First-principles data

| Formula | Symmetry | Theory | Result |
|---|---|---|---|
| MnCo5Pt2 | I4/mmm | SevenNet-l3i5 (machine-learned potential) | cell volume 198.1 Å³; number of formula units Z 2 |
| orthorhombic Ga6 La3 Sc4 Y2 | F222 | r2SCAN | cell volume (Z = 4) 1519 Å³ |
| tetragonal Mg1 O2 Pb1 | P4mm | rev-vdW-DF2 | cell volume (12 atoms) 215.6 Å³ |
| orthorhombic Ga16 Ni1 O40 Sn7 | Pmm2 | PBEsol | cell volume 752.0 Å³; number of atoms in the cell 64 |
| orthorhombic Ga1 La1 Sb2 | C222₁ | r2SCAN | cell volume (Z = 4) 447.4 Å³ |
| cubic caesium tin bromide | - | r2SCAN | cell volume 197.9 Å³; number of atoms in the cell 5 |
| orthorhombic dilithium oxalate | Pnnm | HSE06 | cell volume 173.4 Å³; number of formula units Z 2 |
| orthorhombic Ge2 O8 Si1 Sn1 | Pmmm | rigid-ion Morse (force field) | cell volume 116.9 Å³; number of formula units Z 1 |
| tetragonal Cu2 Ni9 Y1 | P4/mbm | r2SCAN | cell volume 292.6 Å³; number of atoms in the cell 24 |
| triclinic I1 Si2 Te2 | P1̄ | r²SCAN+D3(BJ) | cell volume 356.3 Å³; number of atoms in the cell 10; volume per atom 35.63 Å³ |
| orthorhombic Hf1 O8 Si1 Ti2 | Pmmm | r2SCAN | cell volume 124.5 Å³; number of formula units Z 1 |
| monoclinic Ge3 Pb1 Te4 | Pm | PBEsol | cell volume 226.7 Å³; number of atoms in the cell 8; volume per atom 28.34 Å³ |
| MgNi3C | Pm-3m | PBE+D3 | cell volume 53.90 Å³; number of atoms in the cell 5; volume per atom 10.78 Å³ |
| tetragonal As3 Ga1 In2 | I4̄m2 | PET-OMat-S+D3(BJ) (machine-learned potential) | cell volume (Z = 2) 319.8 Å³ |
| tetragonal lithium manganese dioxide | I4₁/a | r2SCAN | cell volume 290.9 Å³; number of formula units Z 8; volume per atom 9.090 Å³ |
| orthorhombic Al8 As1 N2 P4 Sb1 | Fmm2 | PBEsol | cell volume (64 atoms) 1177 Å³; volume per atom 18.39 Å³ |